{"compound": "Pb2GeSi7", "space_group": "Imm2, #44", "method": "PET-OMAD-S (machine-learned potential)", "volume [Å³ per atom]": 23.6}
{"compound": "Ta2PdGa3", "space_group": "P63/mmc, #194", "method": "r2SCAN", "electronic density of states N(EF) with SO coupling [per eV per atom]": 0.34}